Calculated properties

- LaCoGe (lanthanum cobalt germanide) [P4/nmm]: DFT-r2SCAN unit cell volume 125.7 Å³, number of atoms in the cell 6
- CaLa3Te4 (calcium lanthanum telluride) [Cmmm]: DFT-r2SCAN unit cell volume 540.1 Å³, number of atoms in the cell 16, volume per atom 33.76 Å³
- Ti5VCrSb (titanium vanadium chromium antimonide) [Pmm2]: DFT-r2SCAN unit cell volume 134.6 Å³, number of atoms in the cell 8, volume per atom 16.83 Å³
- Hg5S3Te2 [I-4m2]: rVV10 unit cell volume (20 atoms) 622.8 Å³